We ran revTPSS on Rh₂Ag in P3̄m1 and found that its unit-cell volume (Z = 1) is 43.51 Å³ and its volume per atom is 14.50 Å³. When HfZrNbSe6 in R3 is calculated with r²SCAN+D3(BJ), the unit-cell volume (hexagonal axes) is 647.0 Å³ and the number of formula units Z is 3. We ran HISS+SOC on InGaAl₄P₂Sb₄ in Cm and found that its unit-cell volume is 636.4 Å³ and its number of formula units Z is 2. We ran r²SCAN+rVV10 on K2PaBr6 in P21/c and found that its unit-cell volume (18 atoms) is 628.0 Å³. When Mn₄Ge in C2/m is calculated with r2SCAN meta-GGA, the unit-cell volume is 151.2 Å³ and the number of atoms in the cell is 10. When 2H-TaS₂ is calculated with r²SCAN+D3(BJ), the unit-cell volume is 115.5 Å³ and the number of formula units Z is 2. We ran DFT (PBEsol) on BaHgS2 in Pmc21 and found that its unit-cell volume is 433.6 Å³, its number of atoms in the cell is 16 and its volume per atom is 27.10 Å³. We ran MS-B86bl on Hf₂ZrO in Cc and found that its unit-cell volume is 277.2 Å³ and its number of atoms in the cell is 16. When GeSnO₄ in Pmmm is calculated with DFT (PBEsol), the unit-cell volume is 130.7 Å³ and the number of formula units Z is 2. We ran EAM (force field) on body-centered cubic Au and found that its unit-cell volume (2 atoms) is 34.51 Å³. When Ba3LaO4 in C2/m is calculated with HSE06 hybrid DFT, the unit-cell volume (16 atoms) is 316.7 Å³. We ran r2SCAN meta-GGA on Pd₃Au₄In in Immm and found that its unit-cell volume (16 atoms) is 267.8 Å³.